Calculated properties

[r2SCAN] A-type La2O3: conventional cell volume (5 atoms) = 82.05 Å³
[r2SCAN] ScIrCoIn intermetallic (space group F-43m, cubic): conventional cell volume = 251.5 Å³, number of atoms in the cell = 16
[r²SCAN+rVV10] thallium yttrium zirconium selenide (Tl2Y2ZrSe6) (space group C2/m, monoclinic): conventional cell volume = 649.0 Å³, number of atoms in the cell = 22, volume per atom = 29.50 Å³
[r2SCAN] LiMgPtAs (space group F-43m): conventional cell volume (16 atoms) = 244.1 Å³
[LDA] tantalum niobium tungsten oxide (TaNb2WO8) (space group Cmm2, orthorhombic): conventional cell volume (Z = 2) = 275.8 Å³, volume per atom = 11.49 Å³
[r2SCAN] indium manganese molybdenum oxide (In2MnMoO6) (space group R3, rhombohedral): conventional cell volume (hexagonal axes) = 362.9 Å³, number of atoms in the cell = 30, volume per atom = 12.10 Å³
[r2SCAN] Nb5V2 intermetallic (space group I4/mmm, tetragonal): conventional cell volume = 233.8 Å³, number of formula units Z = 2, volume per atom = 16.70 Å³
[r2SCAN] nickeline (AsNi): conventional cell volume (Z = 2) = 56.38 Å³
[r²SCAN+D3(BJ)] indium gallium phosphide (InGa2P3) (space group I-4m2, tetragonal): conventional cell volume (12 atoms) = 260.4 Å³
[HSE06+D3(BJ)] PtSSe (space group P-3m1, trigonal) (remark: doubtful: it relaxed to a cell whose proportions differ from the given one's by over 8%): conventional cell volume = 108.2 Å³, number of formula units Z = 2
[r2SCAN] cobalt hydride (Co5H3) (space group C2/m, monoclinic): conventional cell volume (16 atoms) = 117.6 Å³
[r²SCAN+rVV10] HfSe2TaTe2 (space group Cm, monoclinic): conventional cell volume (Z = 2) = 312.9 Å³
[LDA] CaNiPN (space group P4/nmm): conventional cell volume = 103.3 Å³, number of formula units Z = 2, volume per atom = 12.92 Å³
[r2SCAN] sodium zirconium sulfide (NaZrS2) (space group R-3m, rhombohedral): conventional cell volume (hexagonal axes, 12 atoms) = 238.2 Å³
[r2SCAN] zirconium selenide (Zr2Se3) (space group R-3c, rhombohedral): conventional cell volume (hexagonal axes) = 729.3 Å³, number of atoms in the cell = 30, volume per atom = 24.31 Å³
[PET-OMat-S+D3(BJ) (machine-learned potential)] As4I3P3 (space group Cm, monoclinic): conventional cell volume (20 atoms) = 507.3 Å³
[r²SCAN+U] Cu20Fe2O13 (space group C2): conventional cell volume = 1862 Å³, number of atoms in the cell = 140
[r2SCAN] lanthanum aluminum fluoride (LaAlF6) (space group Fm-3m, cubic): conventional cell volume (32 atoms) = 567.7 Å³
[r²SCAN+D3(BJ)-ATM] Ga2InSe2Te (space group Cm, monoclinic): conventional cell volume = 682.4 Å³, number of atoms in the cell = 24
[PBEsol] GeMgPb2Te4 (space group Cmmm, orthorhombic): conventional cell volume (16 atoms) = 478.3 Å³
[r²SCAN+D4] AlOI (space group Pca21): conventional cell volume (Z = 4) = 273.7 Å³, volume per atom = 22.81 Å³
[r2SCAN] Sc3SbTe2 (space group C2/c): conventional cell volume (Z = 4) = 615.3 Å³
[r2SCAN] half-Heusler LiSbZn: conventional cell volume (12 atoms) = 255.2 Å³
[r2SCAN] BaSrY2Al2Ti2O12 (space group Cm): conventional cell volume = 449.2 Å³, number of formula units Z = 2, volume per atom = 11.23 Å³
[r2SCAN] Tm2Ni2Sn intermetallic (space group P4/mbm, tetragonal): conventional cell volume (10 atoms) = 187.3 Å³
[r2SCAN] Gd3Cd7 (space group Cmmm): conventional cell volume (20 atoms) = 478.5 Å³
[PET-OMat-S (machine-learned potential)] Cd2Hg2SeTe3 (space group Ima2, orthorhombic): conventional cell volume = 1123 Å³, number of atoms in the cell = 32
[HSE06] lithium aluminum sulfide (LiAlS2) (space group I-42d, tetragonal): conventional cell volume (Z = 4) = 317.1 Å³
[r²SCAN+U] Ca4TiO5 (space group C2/m): conventional cell volume (Z = 8) = 1115 Å³
[vdW-DF3-opt2] NaSnN (space group P63mc): conventional cell volume = 104.9 Å³, number of atoms in the cell = 6
[HSE06] BrF3Sn2 (space group P-3m1, trigonal): conventional cell volume (6 atoms) = 145.6 Å³
[PBEsol] Sc4FeGa (space group C2/c): conventional cell volume = 474.5 Å³, number of formula units Z = 4